First-principles data

We ran DFT (PBEsol) on Mg2CdZnSe2S2 (Amm2) and found that its effective mass of electrons is 0.17 m_0.

We ran DFT (r2SCAN) on matlockite-type strontium fluorobromide (P4/nmm) and found that its effective mass of electrons is 0.52 m_0.

We ran r2SCAN+U on Rb3ZnNi2F9 (P-3m1) and found that its effective mass of electrons is 4.50 m_0.

We ran DFT (r2SCAN) on TiMnO4 (P21/c) (-2% biaxial strain in the (001) plane) and found that its effective mass of electrons is 0.63 m_0.

We ran r2SCAN+U on potassium manganese trifluoride (Imma) and found that its effective mass of electrons is 0.53 m_0.

When BaMgSbF7 (P21/c) is calculated with DFT (r2SCAN), the effective mass of electrons is 2.30 m_0.

When Ba3SrGe2O8 (Amm2) (+3% shear strain between [100] and [010]) is calculated with BEEF-vdW, the effective mass of electrons is 0.43 m_0.

We ran r2SCAN+D3(BJ) on KSc2NbO6 (R3) (remark: doubtful) and found that its effective mass of electrons is 3.44 m_0.

We ran r2SCAN+rVV10 on thiodithiazyl dichloride (P2_1) and found that its effective mass of electrons is 1.60 m_0.

We ran DFT (PBEsol) on Na2InSbI5Br (P1) (remark: doubtful) and found that its effective mass of electrons is 0.45 m_0.

We ran DFT (r2SCAN) on CsRbCdH4 (Cmcm) and found that its effective mass of electrons is 0.59 m_0.

We ran DFT (r2SCAN) on RbLaMo2O8 (P4/nnc) and found that its effective mass of electrons is 5.70 m_0.

When C8H7KO2S (P2_1/c) is calculated with r2SCAN+rVV10, the effective mass of electrons is 19.00 m_0.

When LaMgCuP2 (P3m1) is calculated with DFT (r2SCAN), the effective mass of electrons is 0.60 m_0.

We ran DFT (PBEsol) on Ba3SnTe3S (Cm) and found that its effective mass of electrons is 0.32 m_0.

When CaO (Pm-3m) is calculated with DFT (r2SCAN), the effective mass of electrons is 0.73 m_0. Experimentally, CaO (phase not stated) has an electron mass of 0.68 m_e (700 to 800 K, polaron, Hall mobility).

When HgZn2Te3 (Imm2) is calculated with DFT (r2SCAN), the effective mass of electrons is 0.07 m_0.

We ran DFT (PBEsol) on Ba3ZnO4 (Amm2) and found that its effective mass of electrons is 0.43 m_0.

When CdMgZnSSe2 (Cc) is calculated with DFT (r2SCAN), the effective mass of electrons is 0.17 m_0.

When AcWO4Br (C2/m) is calculated with DFT (r2SCAN), the effective mass of electrons is 1.90 m_0.

We ran DFT (r2SCAN) on wurtzite lithium bromide (P6_3mc) (at 4.5 GPa) and found that its effective mass of electrons is 0.40 m_0.

We ran r2SCAN+rVV10 on C8H14K2O12 (P2_1/c) and found that its effective mass of electrons is 23.00 m_0.

When KRbLaAsSe4 (P2/m) is calculated with DFT (r2SCAN), the effective mass of electrons is 0.28 m_0.

We ran r2SCAN+rVV10 on Ta2OCl8 (C2/m) and found that its effective mass of electrons is 4.10 m_0.